Computed values

Formula & Space group & Method & Result \\
\hline
ordered CdS$_{0.25}$Se$_{0.5}$Te$_{0.25}$ & P3m1, no. 156 & PET-OMat-S (machine-learned potential) & unit-cell volume 243.7 Å³; number of atoms in the cell 8 \\
InGaSbBi & R3m & PET-MAD-S 1.6 (machine-learned potential) & conventional cell volume (hexagonal axes, 12 atoms) 403.8 Å³ \\
alpha-MgNa$_{2}$Pb & - & TPSS & unit cell volume (Z = 2) 234.1 Å³; volume per atom 29.26 Å³ \\
GaIn$_{5}$Se$_{4}$Te$_{2}$ & P3m1, no. 156 & PET-OMat-S+D3(BJ) (machine-learned potential) & unit cell volume (12 atoms) 363.6 Å³; volume per atom 30.30 Å³ \\
MnRu$_{2}$Sb & R$\bar{3}$m, no. 166 & N12 & volume of the unit cell (hexagonal axes) 174.2 Å³; number of atoms in the cell 12 \\
C$_{6}$Si$_{5}$Sn & P3m1, no. 156 & GFN1-xTB (tight binding) & unit cell volume (Z = 1) 139.2 Å³ \\
BeCu$_{4}$Ti & R3m, no. 160 & r2SCAN & unit-cell volume (hexagonal axes, Z = 3) 211.0 Å³ \\
Ba3ZnO4 & Amm2 & HSE06 & unit cell volume (Z = 2) 355.3 Å³ \\